DFT results

Q: What does r2SCAN+rVV10 give for C9H18N2O2 in P-1?
A: The avg. Bader charge (C) is 0.43 e, the avg. Bader charge (H) is 0.07 e, the avg. Bader charge (O) is -1.26 e and the avg. Bader charge (N) is -1.33 e.

Q: What does DFT-r2SCAN give for Lu5Pt3 in P63/mcm?
A: The avg. Bader charge (Lu) is 1.40 e and the avg. Bader charge (Pt) is -2.33 e.

Task: estimate the DFT-r2SCAN result for Al4 Ba1 Ga2 in Cmmm.
Answer: avg. Bader charge (Ba) 1.19 e, avg. Bader charge (Ga) -1.33 e and avg. Bader charge (Al) 0.37 e

Task: estimate the DFT-r2SCAN result for Ca1 O8 S2 Zn1 in C2/m.
Answer: avg. Bader charge (Ca) 1.70 e, avg. Bader charge (Zn) 1.50 e, avg. Bader charge (S) 4.10 e and avg. Bader charge (O) -1.43 e

Q: What does DFT-r2SCAN give for Bi1 K2 O6 U1 in P4/m?
A: The avg. Bader charge (K) is 0.86 e, the avg. Bader charge (Bi) is 2.32 e, the avg. Bader charge (U) is 2.98 e and the avg. Bader charge (O) is -1.17 e.

Q: What does DFT-r2SCAN give for Pd1 Pt8 W2 in C2/m?
A: The avg. Bader charge (W) is 1.26 e, the avg. Bader charge (Pd) is 0.10 e and the avg. Bader charge (Pt) is -0.33 e.

Q: What does DFT-r2SCAN give for Be1 S2 Zn1 in I-42d?
A: The avg. Bader charge (Zn) is 0.96 e, the avg. Bader charge (Be) is 1.68 e and the avg. Bader charge (S) is -1.32 e.

Q: What does r2SCAN+U give for Br6 Li2 U1 in C2/m?
A: The avg. Bader charge (Li) is 0.92 e, the avg. Bader charge (U) is 2.27 e and the avg. Bader charge (Br) is -0.68 e.

Q: What does r2SCAN+rVV10 give for Pr(NO3)3·6H2O in P-1?
A: The avg. Bader charge (N) is 0.89 e, the avg. Bader charge (H) is 0.64 e, the avg. Bader charge (Pr) is 2.37 e and the avg. Bader charge (O) is -0.85 e.

Q: What does r2SCAN+U+rVV10 give for RbBiCrCl6 in C2?
A: The avg. Bader charge (Rb) is 0.89 e, the avg. Bader charge (Bi) is 1.76 e, the avg. Bader charge (Cr) is 1.40 e and the avg. Bader charge (Cl) is -0.67 e.

Task: estimate the DFT-r2SCAN result for Bi3 Ti7 in C2/m.
Answer: avg. Bader charge (Ti) 0.64 e and avg. Bader charge (Bi) -1.49 e

Task: estimate the DFT-r2SCAN result for La1 Si3 Ta1 in P6_3/mmc.
Answer: avg. Bader charge (La) 1.53 e, avg. Bader charge (Ta) 0.83 e and avg. Bader charge (Si) -0.78 e